DFT results

Mg₃CdTe₄(110) surface (I4̄2m), against: water by r2SCAN+rVV10 -> surface semilocal ionisation energy 6.00 eV, surface semilocal electron affinity 3.31 eV